alpha-Li3N
functional: SevenNet-0 (machine-learned potential)
unit-cell volume (4 atoms): 44.87 Å³

NbP [I4_1md, No. 109]
functional: PET-MAD-S 1.6 (machine-learned potential)
cell volume V (8 atoms): 127.9 Å³

Nb3GeN [Cmcm, No. 63]
functional: r2SCAN
unit-cell volume: 289.8 Å³
number of atoms in the cell: 20

Bi2InGaO6 [P-6m2, No. 187]
functional: PBE
unit cell volume: 148.8 Å³
number of atoms in the cell: 10

half-Heusler VRuSb [F-43m, No. 216]
functional: AM05
unit cell volume: 212.4 Å³
number of atoms in the cell: 12

vacancy-ordered double perovskite Rb2SeBr6
functional: PET-MAD-S 1.6 (machine-learned potential)
volume of the unit cell: 1206 Å³
number of formula units Z: 4

Ta5NbN6 [Cm]
functional: PET-MAD-S 1.6 (machine-learned potential)
unit cell volume: 275.4 Å³
number of formula units Z: 2

CsAgC2 [P4_2/mmc, No. 131]
functional: PET-MAD-S 1.6 (machine-learned potential)
unit cell volume (Z = 2): 243.9 Å³

Ga3AlN4 [Cm]
functional: GFN1-xTB (tight binding)
unit-cell volume: 204.8 Å³
number of formula units Z: 2

β-RbCrCl3 [C2/m]
functional: r2SCAN
cell volume (20 atoms): 538.9 Å³

cubic perovskite BaTiO3
functional: LDA
conventional cell volume (5 atoms): 61.40 Å³
volume per atom: 12.28 Å³

Li3Bi [Immm, No. 71]
functional: LDA
unit cell volume (8 atoms): 141.0 Å³
volume per atom: 17.63 Å³

Sc3Hf2TaIr6 [Cmmm]
functional: MACE-MPA-0 (machine-learned potential)
volume of the unit cell (Z = 2): 407.3 Å³

Zn3InAlO6 [R3m, No. 160]
functional: HSE06
cell volume V (hexagonal axes, Z = 3): 378.8 Å³
volume per atom: 11.48 Å³

K2ThSb2 [P-3m1, No. 164]
functional: PBEsol
conventional cell volume: 184.8 Å³
number of formula units Z: 1

Ti3Nb2Sn3 [P6_3/mcm, No. 193]
functional: r2SCAN
volume of the conventional unit cell (Z = 2): 315.2 Å³

Zr5IrIn4 [P4/mmm, No. 123]
functional: PBEsol
conventional cell volume: 204.2 Å³
number of formula units Z: 1

Y2MnC2 [C2/m]
functional: r2SCAN
conventional cell volume (Z = 4): 327.4 Å³
volume per atom: 16.37 Å³

Pd2Te3 [R-3m, No. 166]
functional: rev-vdW-DF2
cell volume (hexagonal axes): 715.5 Å³
number of atoms in the cell: 30

SnGe3O8 [C2]
functional: PBEsol
unit cell volume: 364.9 Å³
number of formula units Z: 2

PdNi6Sn4 [P3m1, No. 156]
functional: PET-OMat-S (machine-learned potential)
unit-cell volume (Z = 1): 169.0 Å³

C2GeSi5 [Cm]
functional: PET-OMat-S (machine-learned potential)
volume of the conventional unit cell: 247.9 Å³
number of atoms in the cell: 16

MoCrB4 [R-3m, No. 166]
functional: r2SCAN
volume of the unit cell (hexagonal axes, 36 atoms): 311.4 Å³

RbAsCl3F [P1]
functional: PBEsol
remark: doubtful
unit-cell volume: 180.3 Å³
number of formula units Z: 1